HSE06 hybrid DFT run on a-O0.7143Nb0.2857, N substituting for O (N_O), mean over sites (remark: this method failed its lab check; a learned potential made the glass) finished: effective correlation energy U_eff at q = 0 = -1.28 eV
HSE06 hybrid DFT run on amorphous TiO2, Re on Ti's site, mean over sites (remark: this method failed its lab check; a learned potential made the glass; only 2 of 6 sites gave a value) finished: effective correlation energy U_eff at q = 0 = 0.55 eV
HSE06 hybrid DFT run on amorphous Hf2Si2O5N2, interstitial B, mean over sites (remark: this method failed its lab check in oxides; a learned potential made the glass) finished: effective correlation energy U_eff at q = +2 = -1.19 eV
HSE06 hybrid DFT run on a-O0.6Y0.4, Si substituting for O (Si_O), mean over sites (remark: this method failed its lab check; a learned potential made the glass) finished: effective correlation energy U_eff at q = +1 = -0.41 eV, effective correlation energy U_eff at q = 0 = 1.00 eV, effective correlation energy U_eff at q = -1 = -0.40 eV